Computed values

compound & symmetry & functional & result \\
\hline
LaCoGe & Pnma & r2SCAN & La 5d projected DOS at the Fermi level (states/eV per La atom) 0.29; La 4f projected DOS at the Fermi level (states/eV per La atom) 0.075; Co 3d projected DOS at the Fermi level (states/eV per Co atom) 0.66; Ge 4s projected DOS at the Fermi level (states/eV per Ge atom) 0.015; Ge 4p projected DOS at the Fermi level (states/eV per Ge atom) 0.25 \\
YMnAl2 & Cmcm & r2SCAN & Y 4d projected DOS at the Fermi level (states/eV per Y atom) 0.66; Mn 3d projected DOS at the Fermi level (states/eV per Mn atom) 0.67; Al 3p projected DOS at the Fermi level (states/eV per Al atom) 0.27 \\
La6PSe5 & C2/m & r²SCAN+rVV10 & La 5d projected DOS at the Fermi level (states/eV per La atom) 0.74; La 4f projected DOS at the Fermi level (states/eV per La atom) 0.16; P 3p projected DOS at the Fermi level (states/eV per P atom) 0.062; Se 4p projected DOS at the Fermi level (states/eV per Se atom) 0.059 \\
La2Ru3Ge5 & Ibam & r2SCAN & La 5d projected DOS at the Fermi level (states/eV per La atom) 0.16; La 4f projected DOS at the Fermi level (states/eV per La atom) 0.028; Ru 4d projected DOS at the Fermi level (states/eV per Ru atom) 0.26; Ge 4s projected DOS at the Fermi level (states/eV per Ge atom) 0.011; Ge 4p projected DOS at the Fermi level (states/eV per Ge atom) 0.10 \\
YMg3Ag2 & P63/mmc & r2SCAN & Y 4d projected DOS at the Fermi level (states/eV per Y atom) 1.86; Ag 4d projected DOS at the Fermi level (states/eV per Ag atom) 0.055 \\
BaNiGe3 & Cmcm & r2SCAN & Ba 5d projected DOS at the Fermi level (states/eV per Ba atom) 0.21; Ni 3d projected DOS at the Fermi level (states/eV per Ni atom) 0.53; Ge 4s projected DOS at the Fermi level (states/eV per Ge atom) 0.047; Ge 4p projected DOS at the Fermi level (states/eV per Ge atom) 0.36 \\
Sc2RuP & Amm2 & r2SCAN & Sc 3d projected DOS at the Fermi level (states/eV per Sc atom) 0.51; Ru 4d projected DOS at the Fermi level (states/eV per Ru atom) 0.61; P 3p projected DOS at the Fermi level (states/eV per P atom) 0.22 \\
Rh2SnSb & P21/m & r2SCAN & Rh 4d projected DOS at the Fermi level (states/eV per Rh atom) 0.18; Sn 5s projected DOS at the Fermi level (states/eV per Sn atom) 0.019; Sn 5p projected DOS at the Fermi level (states/eV per Sn atom) 0.14; Sb 5s projected DOS at the Fermi level (states/eV per Sb atom) 0.029; Sb 5p projected DOS at the Fermi level (states/eV per Sb atom) 0.13 \\
Ca2AgZn7 & P-4m2 & r2SCAN & Ca 3d projected DOS at the Fermi level (states/eV per Ca atom) 0.70; Ag 4d projected DOS at the Fermi level (states/eV per Ag atom) 0.042; Zn 3d projected DOS at the Fermi level (states/eV per Zn atom) 0.007 \\
Y2Ir2Al & C2/c & r2SCAN & Y 4d projected DOS at the Fermi level (states/eV per Y atom) 0.58; Ir 5d projected DOS at the Fermi level (states/eV per Ir atom) 0.44; Al 3p projected DOS at the Fermi level (states/eV per Al atom) 0.52 \\
Sr2MgPt4Ge3 & P-4m2 & r2SCAN & Sr 4d projected DOS at the Fermi level (states/eV per Sr atom) 0.50; Pt 5d projected DOS at the Fermi level (states/eV per Pt atom) 0.38; Ge 4s projected DOS at the Fermi level (states/eV per Ge atom) 0.048; Ge 4p projected DOS at the Fermi level (states/eV per Ge atom) 0.65 \\
VNi9In2 & P4/mmm & r2SCAN & V 3d projected DOS at the Fermi level (states/eV per V atom) 0.23; Ni 3d projected DOS at the Fermi level (states/eV per Ni atom) 0.64; In 5s projected DOS at the Fermi level (states/eV per In atom) 0.048; In 5p projected DOS at the Fermi level (states/eV per In atom) 0.093 \\
Sc2FeZn3 & R-3m & r2SCAN & Sc 3d projected DOS at the Fermi level (states/eV per Sc atom) 0.85; Fe 3d projected DOS at the Fermi level (states/eV per Fe atom) 1.05; Zn 3d projected DOS at the Fermi level (states/eV per Zn atom) 0.015 \\
Mg2Ni3Al9 & C2/c & r2SCAN & Ni 3d projected DOS at the Fermi level (states/eV per Ni atom) 0.17; Al 3p projected DOS at the Fermi level (states/eV per Al atom) 0.17 \\
V5NiPt4 & P4/mmm & r2SCAN & V 3d projected DOS at the Fermi level (states/eV per V atom) 0.96; Ni 3d projected DOS at the Fermi level (states/eV per Ni atom) 0.69; Pt 5d projected DOS at the Fermi level (states/eV per Pt atom) 0.19 \\
ZrNb2Al & Cmcm & r2SCAN & Zr 4d projected DOS at the Fermi level (states/eV per Zr atom) 1.18; Nb 4d projected DOS at the Fermi level (states/eV per Nb atom) 1.03; Al 3p projected DOS at the Fermi level (states/eV per Al atom) 0.38 \\
MgNi2Pd8 & P-1 & r2SCAN & Ni 3d projected DOS at the Fermi level (states/eV per Ni atom) 0.90; Pd 4d projected DOS at the Fermi level (states/eV per Pd atom) 0.59 \\
ordered YTe0.75Se0.25 & R-3m & r²SCAN+rVV10 & Y 4d projected DOS at the Fermi level (states/eV per Y atom) 0.71; Te 5s projected DOS at the Fermi level (states/eV per Te atom) 0.006; Te 5p projected DOS at the Fermi level (states/eV per Te atom) 0.067; Se 4p projected DOS at the Fermi level (states/eV per Se atom) 0.037 \\
PdNb3S6 & P6322 & r2SCAN & Pd 4d projected DOS at the Fermi level (states/eV per Pd atom) 1.36; Nb 4d projected DOS at the Fermi level (states/eV per Nb atom) 1.11; S 3p projected DOS at the Fermi level (states/eV per S atom) 0.33 \\
La2PtAl3 & P63/mmc & r2SCAN & La 5d projected DOS at the Fermi level (states/eV per La atom) 0.98; La 4f projected DOS at the Fermi level (states/eV per La atom) 0.11; Pt 5d projected DOS at the Fermi level (states/eV per Pt atom) 0.28; Al 3p projected DOS at the Fermi level (states/eV per Al atom) 0.30 \\
Li6CeU2N6 & P-3 & r2SCAN & Ce 5d projected DOS at the Fermi level (states/eV per Ce atom) 0.20; Ce 4f projected DOS at the Fermi level (states/eV per Ce atom) 1.34; U 6d projected DOS at the Fermi level (states/eV per U atom) 0.12; U 5f projected DOS at the Fermi level (states/eV per U atom) 1.54; N 2p projected DOS at the Fermi level (states/eV per N atom) 0.024 \\
TaAgAl2 & P4/mmm & r2SCAN & Ta 5d projected DOS at the Fermi level (states/eV per Ta atom) 0.46; Ag 4d projected DOS at the Fermi level (states/eV per Ag atom) 0.035; Al 3p projected DOS at the Fermi level (states/eV per Al atom) 0.13 \\
La2Ni4PdGa3 & P-4m2 & r2SCAN & La 5d projected DOS at the Fermi level (states/eV per La atom) 0.66; La 4f projected DOS at the Fermi level (states/eV per La atom) 0.084; Ni 3d projected DOS at the Fermi level (states/eV per Ni atom) 0.62; Pd 4d projected DOS at the Fermi level (states/eV per Pd atom) 0.32; Ga 4s projected DOS at the Fermi level (states/eV per Ga atom) 0.074; Ga 4p projected DOS at the Fermi level (states/eV per Ga atom) 0.54 \\
NiCu & Cm & r2SCAN & Ni 3d projected DOS at the Fermi level (states/eV per Ni atom) 1.23; Cu 3d projected DOS at the Fermi level (states/eV per Cu atom) 0.15 \\
Mg4Ir2AlSi & P-6m2 & r2SCAN & Ir 5d projected DOS at the Fermi level (states/eV per Ir atom) 0.40; Al 3p projected DOS at the Fermi level (states/eV per Al atom) 0.73; Si 3p projected DOS at the Fermi level (states/eV per Si atom) 0.50 \\
DyPtP & P-6m2 & r2SCAN & Dy 5d projected DOS at the Fermi level (states/eV per Dy atom) 0.54; Pt 5d projected DOS at the Fermi level (states/eV per Pt atom) 0.17; P 3p projected DOS at the Fermi level (states/eV per P atom) 0.19 \\
MoCr3N & Pm-3m & r2SCAN & Mo 4d projected DOS at the Fermi level (states/eV per Mo atom) 0.64; Cr 3d projected DOS at the Fermi level (states/eV per Cr atom) 0.50; N 2p projected DOS at the Fermi level (states/eV per N atom) 0.063 \\
NbMnRu2 & P4/mmm & r2SCAN & Nb 4d projected DOS at the Fermi level (states/eV per Nb atom) 0.26; Mn 3d projected DOS at the Fermi level (states/eV per Mn atom) 0.19; Ru 4d projected DOS at the Fermi level (states/eV per Ru atom) 0.34 \\
CeAuSb2 & P4/nmm & r²SCAN+rVV10 & Ce 5d projected DOS at the Fermi level (states/eV per Ce atom) 0.23; Ce 4f projected DOS at the Fermi level (states/eV per Ce atom) 1.01; Au 5d projected DOS at the Fermi level (states/eV per Au atom) 0.055; Sb 5s projected DOS at the Fermi level (states/eV per Sb atom) 0.022; Sb 5p projected DOS at the Fermi level (states/eV per Sb atom) 0.24 \\
Sc3CSe & P21/m & r2SCAN & Sc 3d projected DOS at the Fermi level (states/eV per Sc atom) 0.61; C 2p projected DOS at the Fermi level (states/eV per C atom) 0.074; Se 4p projected DOS at the Fermi level (states/eV per Se atom) 0.043 \\
Ca2Ag2Sn3 & Cmcm & r2SCAN & Ca 3d projected DOS at the Fermi level (states/eV per Ca atom) 0.34; Ag 4d projected DOS at the Fermi level (states/eV per Ag atom) 0.071; Sn 5s projected DOS at the Fermi level (states/eV per Sn atom) 0.025; Sn 5p projected DOS at the Fermi level (states/eV per Sn atom) 0.47 \\
ordered MgGa0.5Al1.5 & R-3m & r2SCAN & Ga 4s projected DOS at the Fermi level (states/eV per Ga atom) 0.063; Ga 4p projected DOS at the Fermi level (states/eV per Ga atom) 0.28; Al 3p projected DOS at the Fermi level (states/eV per Al atom) 0.27 \\